DFT results

Calculations on TiAl3-type Ni₃Ta with PBEsol yield a cell volume (Z = 2) of 95.21 Å³.
Calculations on NbS₂Cl₂ in C2/m, monoclinic with PBE (remark: it relaxed far from the starting structure) yield a volume of the unit cell of 529.8 Å³ and a number of atoms in the cell of 20.
Calculations on EuLaAsSe in P4/mmm, tetragonal with r²SCAN+rVV10 yield a unit cell volume of 114.7 Å³ and a number of atoms in the cell of 4.
With PBE, we obtain for TiCa₂SbO₆ in P4/mmm, tetragonal a unit cell volume (10 atoms) of 129.4 Å³.
With PBEsol, we obtain for CsLiMgO2 in C2/m a cell volume V of 299.8 Å³, a number of formula units Z of 4 and a volume per atom of 14.99 Å³.
With r²SCAN+rVV10, we obtain for SnGeCl4 in C2/m a volume of the conventional unit cell of 327.4 Å³ and a number of atoms in the cell of 12.
Calculations on K₃CsI₄ in Pm3̄m, cubic with PBE yield a unit cell volume of 405.0 Å³, a number of formula units Z of 1 and a volume per atom of 50.62 Å³.
With r²SCAN+U, we obtain for ReFeAcSrO₆ in P4/mmm, tetragonal a conventional cell volume of 254.6 Å³ and a number of atoms in the cell of 20.
With r²SCAN, we obtain for TaBiBa₂O₆ in P4/mmm, tetragonal a unit cell volume (10 atoms) of 158.4 Å³ and a volume per atom of 15.84 Å³.
With r²SCAN, we obtain for BaP₈ in P1̄, triclinic a conventional cell volume of 405.4 Å³ and a number of formula units Z of 2.
Calculations on Rh₂CrMg in P4/mmm, tetragonal with r²SCAN yield a conventional cell volume of 56.76 Å³ and a number of atoms in the cell of 4.
Calculations on SnZnCdNi in P3m1, trigonal with PBEsol yield a unit cell volume of 74.29 Å³ and a number of formula units Z of 1.
Calculations on Sc₃Se₄ in C2/m, monoclinic with r²SCAN+rVV10 yield a volume of the unit cell of 1255 Å³ and a number of atoms in the cell of 56.
Calculations on SnMgAs₂ in R3m, rhombohedral with PET-MAD-S 1.6 (machine-learned potential) yield a unit cell volume (hexagonal axes) of 334.3 Å³ and a number of formula units Z of 3.
With r²SCAN+rVV10, we obtain for Fe₂YSiC in Cmcm, orthorhombic a volume of the unit cell (Z = 4) of 269.0 Å³.
Calculations on RbIO₃ in Pmn2₁, orthorhombic with MACE-MPA-0 (machine-learned potential) yield a unit cell volume of 199.8 Å³ and a number of formula units Z of 2.